ordered Hg₀.₅Zn₀.₅Se₀.₇₅S₀.₂₅ [C2] | hybrid DFT (HSE06) | mean distance from S to its 4 nearest neighbours 2.471 Å | mean distance from Se to its 4 nearest neighbours 2.567 Å